DFT results

crystal  space group  method  remark  result
Pt2CuAl  P4/mmm  MACE-MPA-0 (machine-learned potential)  -  cell volume V 56.36 Å³; number of atoms in the cell 4; volume per atom 14.09 Å³
Ba4In3Sn  #25  r2SCAN meta-GGA  -  cell volume (Z = 1) 330.6 Å³
Ti3Zn2Al  #123  SOGGA  -  cell volume (6 atoms) 90.31 Å³
ordered W0.5Mo0.5NBr  #187  PBE+D3(BJ)  -  unit cell volume 86.85 Å³; number of atoms in the cell 6
ordered In0.75Ga0.25P0.25As0.75  #8  PET-OMAD-S (machine-learned potential)  -  volume of the unit cell 417.5 Å³; number of atoms in the cell 16
ordered Hf0.5Zr0.5Co2  #216  r2SCAN meta-GGA  -  cell volume (24 atoms) 317.2 Å³; volume per atom 13.22 Å³
MgZrPtAg  #216  SevenNet-0 (machine-learned potential)  -  cell volume V 293.0 Å³; number of atoms in the cell 16
ZnIn(PO4)(SO4)  #119  r2SCAN meta-GGA  -  conventional cell volume (24 atoms) 256.8 Å³
LaCN2Cl  #11  SevenNet-0 (machine-learned potential)  -  volume of the conventional unit cell 162.5 Å³; number of atoms in the cell 10
BaMn(CO3)F2  #176  r2SCAN meta-GGA  -  unit cell volume (16 atoms) 205.6 Å³; volume per atom 12.85 Å³
cubic calcium titanium trioxide  -  GGA-PBEsol  -  unit cell volume (Z = 1) 56.82 Å³
silver orthovanadate (Ag3VO4)  #121  r2SCAN meta-GGA  -  conventional cell volume (Z = 2) 243.0 Å³
GaCoF6  #148  PET-OMat-S (machine-learned potential)  -  unit cell volume (hexagonal axes, 24 atoms) 299.7 Å³; volume per atom 12.49 Å³
Nb3Te5  #1  GGA-PBEsol  -  conventional cell volume 390.8 Å³; number of atoms in the cell 16; volume per atom 24.43 Å³
Sr2AsI  #166  PET-OMAD-S (machine-learned potential)  -  volume of the conventional unit cell (hexagonal axes, 12 atoms) 415.7 Å³
Ta18HgGe11  #5  r2SCAN meta-GGA  -  cell volume V (60 atoms) 1001 Å³
Hg2Zn2TeSe3  C2  r2SCAN+rVV10  -  volume of the unit cell 428.6 Å³; number of formula units Z 2
AgHgSI  #51  PET-OMat-S (machine-learned potential)  -  cell volume 494.9 Å³; number of formula units Z 4
BiInSe3  P21/m  HSE06+D3  -  unit cell volume (Z = 2) 257.4 Å³
YScIn2N4  Cmmm  r2SCAN meta-GGA  -  unit cell volume 205.6 Å³; number of formula units Z 2
KBr  F-43m  PET-OMat-S (machine-learned potential)  -  cell volume V (8 atoms) 413.3 Å³
YCu6O8I  #225  r2SCAN meta-GGA  -  unit cell volume (Z = 4) 789.1 Å³
LaHgGa2Al4  #123  MACE-MPA-0 (machine-learned potential)  doubtful: it relaxed to a cell whose proportions differ from the given one's by over 8%  volume of the conventional unit cell 163.4 Å³; number of atoms in the cell 8
Cr2Si4O11  #1  r2SCAN+U  -  unit cell volume 215.9 Å³; number of atoms in the cell 17
LiMgIn2  #216  GGA-PBEsol  -  conventional cell volume 351.2 Å³; number of formula units Z 4
Mo3O5  C2/c  r2SCAN+U  -  unit cell volume (Z = 4) 391.0 Å³
Sr2SnFeO6  #225  GGA-PBEsol  -  unit cell volume (40 atoms) 488.3 Å³
ordered In0.5Ga0.5S0.5Se0.5  #160  r2SCAN+D3(BJ)  -  unit cell volume (hexagonal axes, 24 atoms) 607.8 Å³
Li2SrI4  Cmmm  r2SCAN+rVV10  -  unit cell volume 481.0 Å³; number of formula units Z 2
Ga2Al2B3P7  #44  SevenNet-0 (machine-learned potential)  -  cell volume V 461.4 Å³; number of atoms in the cell 28
LuAg2  #139  SevenNet-0 (machine-learned potential)  -  conventional cell volume (Z = 2) 124.3 Å³
zinc rhodate (ZnRh2O4)  #227  revPBE  -  conventional cell volume 654.8 Å³; number of atoms in the cell 56; volume per atom 11.69 Å³